Simulation summary

[r²SCAN+U] Tl3VF6 (R-3m): calculated band gap = 1.86 eV
[r²SCAN+rVV10] Sn₂(BO₃)Cl (P321): calculated band gap = 3.10 eV